First-principles data

PET-MAD, harmonic, on a structure that the potential relaxed and DFT didn't predicts that monoclinic Nb$_2$Cu$_2$B [C2/m, no. 12] has a lowest optical phonon at Γ (negative if imaginary) by a learned potential of 19 cm⁻¹, a highest phonon at Γ without the LO shift by a learned potential of 684 cm⁻¹, a lowest phonon among the waves that double the cell (negative if imaginary) by a learned potential of 8 cm⁻¹, a most imaginary phonon (negative, or 0 if there is none) by a learned potential of 0 cm⁻¹, a top of the phonon spectrum by a learned potential of 684 cm⁻¹ and a mean phonon frequency by a learned potential of 248 cm⁻¹.